DFT results

| Compound | Symmetry | Theory | Result |
|---|---|---|---|
| HgIn2Se3S | P1 | r2SCAN+rVV10 shifted to the HSE06 gap | long-wavelength refractive index 2.67; ε_inf 7.15; 589 nm refractive index 2.98; long-wavelength birefringence 0.062; 589 nm birefringence 0.070; lowest photon energy with direct absorption coefficient α_dir ≥ 1 μm⁻¹ 1.62 eV |
| RbHg2UCl6 | P-3m1 | r2SCAN+rVV10 shifted to the HSE06 gap | ordinary refractive index at 589 nm 1.99; nc(589 nm) 2.01 |